DFT results

Within HSE06, BiZnSr₂Sb (Cmc2₁) is found to have a calculated E_gap of 0.80 eV. C₂₆H₃₆N₄O₆ (P1̄) was studied in r2SCAN+rVV10, where its ΔEf equals -0.28 eV atom⁻¹. Within r2SCAN+rVV10, Rb2Ce2ScS6 (C2/m) is found to have a degree of transport spin polarisation of 100 %. Ga₃Cu₂NiZr₂Sc (Amm2) was studied in r2SCAN, where its absorption cross section per unit volume of a small sphere in water from 400 to 700 nm equals 14 μm²/μm³ and its absorption cross section per unit volume of a small sphere in water from 700 to 1350 nm equals 5.3 μm²/μm³. Within r2SCAN, PtRuNi₆ (P4/mmm) is found to have a CIE 1976 lightness of 87, an a* of -1, a b* value of 1 and a C* (CIELAB color) of 2. P-type carriers in ordered CdGeAs₀.₅P₁.₅ (C2) was studied in r2SCAN with spin–orbit coupling (remark: The undoped crystal's own electrons and holes change the coefficient by 10 μV/K or more up to 10¹⁸ per cm³ at 900 K, and the second set's often at heavier doping and lower temperature too. Those values hang on the gap, and on giving electrons and holes the same relaxation time. r2SCAN usually makes a gap too narrow. HSE06 gives these bands a gap of 1.34 eV), where its Seebeck coefficient at room temperature and a carrier concentration of 1e+18 cm⁻³ equals 366 uV/K, its Seebeck coefficient at room temperature and a carrier concentration of 1e+19 cm⁻³ equals 200 uV/K, its Seebeck coefficient at room temperature and a carrier concentration of 1e+20 cm⁻³ equals 107 uV/K and its Seebeck coefficient at room temperature and a carrier concentration of 1e+21 cm⁻³ equals 49 uV/K. Within r2SCAN, Al₃Cr (C2/m) is found to have a logarithmic volume derivative of the magnetic moment of 1.54 and a bulk modulus of elasticity of 96.2 GPa. ScOI (scandium oxyiodide) (C2/m) was studied in rVV10, where its calculated minimum direct energy gap equals 1.972 eV. Within HSE06, La₂SiAt₂ (P3̄m1) is found to have a calculated E_gap of 0.57 eV. Within r2SCAN with HSE06 band edges, As on Si's site in Y2Si2O7 (P21/m) (site 2e at 0.71 0.25 0.13, in the growth that favours it most) is found to have a ΔEf(q = +1) with the Fermi energy at the VBM of -2.32 eV and a ΔEf(q = -1) with the Fermi energy at the VBM of 4.58 eV. F on O's site next to Mg on Sc's site in cubic Sc2O3 (Ia-3) was studied in HSE06 (remark: shallow levels aren't counted), where its highest stable charge state equals 1 e. MoTa₃Si₂C₂ (P3m1) was studied in PBEsol, where its lowest optical phonon frequency at Γ (imaginary shown as negative) equals 88.75 cm^-1, its basal-plane ρe-ph at room temperature equals 25.33 μΩ cm, its phonon-limited resistivity along the c axis at room temperature equals 31.91 μΩ cm, its λep equals 0.459 and its electron mean free path λ (300 K) equals 6.196 nm. Within r2SCAN+U, In2WO4 (P-3m1) is found to have an in-plane electron effective mass m*ab of 1.8 mₑ and an effective electron mass in the c direction of 1.6 mₑ. RuPd3 (Pm-3m) was studied in MACE-MPA-0 (machine-learned potential), where its polycrystalline longitudinal elastic wave velocity vl equals 4.920 km s⁻¹, its S-wave velocity of the polycrystalline material equals 2.543 km s⁻¹ and its Debye characteristic temperature from elastic data equals 344.5 K. Within r2SCAN, HfZrNi (Ima2) is found to have a real permittivity ε′ at 633 nm of -7.5 and an ε2 at 633 nm of 22. Within OFR2, InAu₂Mg₃ (P4/mmm) is found to have an electronic DOS in a window of about ±0.2 eV centered on the Fermi energy of 0.313 states/eV per atom. N(O) in rutile titanium dioxide (optimal growth conditions for forming the defect) was studied in r2SCAN with HSE06 band edges (remark: further charges may be stable), where its E_form (EF at midgap) equals 1.97 eV. Sn₅NiY₃ (P6̄2m) was studied in r2SCAN, where its mean net atomic charge of Y from Bader analysis equals 1.57 e, its mean net atomic charge of Ni from Bader analysis equals -0.72 e and its mean net atomic charge of Sn from Bader analysis equals -0.80 e. MnGdRbSe₃ (Cmcm) was studied in r2SCAN+rVV10, where its average QTAIM atomic volume of Rb equals 28.4 Å^3, its average QTAIM atomic volume of Gd equals 17.3 Å^3, its average QTAIM atomic volume of Mn equals 14.3 Å^3 and its average QTAIM atomic volume of Se equals 38.0 Å^3. Ni₃Ca₂Sr₂C₅ (C2/m) was studied in r2SCAN, where its interband part of Im ε(ω) at a photon energy of 3 eV equals 7.0 and its interband part of Im ε(ω) at a photon energy of 5 eV equals 3.6. Within HSE06, AlAuZr (P6₃mc) is found to have a ΔEf of -0.71 eV atom⁻¹. CuCo₉Fe₂ (P4/mmm) was studied in mTASK, where its net magnetization equals 1.89 Bohr magnetons per atom. YSrTlCl₆ (P3̄1c) was studied in r2SCAN+rVV10, where its Y–Cl nearest-neighbor distance equals 2.64 Å, its Sr–Cl nearest-neighbor distance equals 2.88 Å and its Tl–Cl nearest-neighbor distance equals 3.17 Å. HfTl₂Se₃ (P2₁/m) was studied in r2SCAN+rVV10 shifted to the HSE06 gap, where its c-axis refractive index at 589 nm equals 3.44, its index of refraction for 589 nm light polarized perpendicular to the bc-plane equals 3.60 and its refractive index along the b axis at 589 nm equals 3.76. Within r2SCAN with spin–orbit coupling, ZnWO4 (P21/c) (remark: The undoped crystal's own electrons and holes change the coefficient by 10 μV/K or more up to 10¹⁸ per cm³ at 900 K, and the second set's often at heavier doping and lower temperature too. Those values hang on the gap, and on giving electrons and holes the same relaxation time. r2SCAN usually makes a gap too narrow. HSE06 gives these bands a gap of 2.03 eV) is found to have a S (undoped, τ ∝ 1/DOS, 600 K) of -127 uV/K and a S (undoped, τ ∝ 1/DOS, 900 K) of -215 uV/K. Within r2SCAN, Cr₂AuAgSe₄ (P6̄m2) is found to have a hole eff. mass (ab plane) of 0.70 mₑ and a mh* along c of 0.83 mₑ. Cr₄MgCu₂S₈ (R3̄m) (at 300 kelvin) was studied in r2SCAN, where its ω at 50% κph accumulation (100 nm grains) equals 87 cm^-1 and its ω at 90% κph accumulation (100 nm grains) equals 210 cm^-1. Within LDA, Al2CS (P-4m2) (at 6 GPa) is found to have a volume per atom of 14.1 A^3/atom. Within r2SCAN+rVV10, K₃GeSe₃ (C2/m) is found to have a modulus of rigidity (G) of 12.6 GPa, a Young's modulus of 31.6 GPa, a Poisson's ratio of 0.25, a density of 3.29 g/cc, a bulk modulus of elasticity of 21.1 GPa and an AU of 0.63. As measured, K3GeSe3 (phase not stated) has a density of 3.23 g/cm³ (single crystal, directly measured). Within SCAN, BiNbO4 (P21) is found to have a ΔEf of -2.11 eV atom⁻¹. K2Se (Pnma) was studied in r2SCAN+rVV10 shifted to the HSE06 gap, where its direct absorption edge (α = 1 μm⁻¹) equals 3.04 eV, its calculated onset–gap separation (E_onset − E_gap) equals 0.08 eV, its direct absorption edge (α = 10 μm⁻¹) equals 3.88 eV, its coefficient of direct absorption for 589 nm light equals 0.00 per μm and its ideal solar cell efficiency for a 0.5 μm thick absorber with direct absorption only equals 4.2 %. Ni₂Al₃ (Cmmm) was studied in r2SCAN, where its lowest optical phonon frequency at Γ (imaginary shown as negative) equals 137.2 cm^-1.